Computed values

With r2SCAN, we obtain for O7Ru2Tb2 pyrochlore a Weiss temperature neglecting the 4f magnetic moments of -461 K.